Simulation summary

AuBa₂Pt (Amm2) by DFT-HSE06 -> lowest optical phonon frequency at Γ (imaginary shown as negative) 48.92 cm-1
CaO₃Zr (Pm-3m), lattice fixed to that of CaGeO₃ by HISS -> lowest optical phonon frequency at Γ (imaginary shown as negative) -338.0 cm-1
NbNi₂Si₂ (I4/mmm) by DFT (LDA) -> lowest optical phonon frequency at Γ (imaginary shown as negative) 164.2 cm-1
HfTe₆TiZr (P312) by optB88-vdW -> lowest optical phonon frequency at Γ (imaginary shown as negative) 64.86 cm-1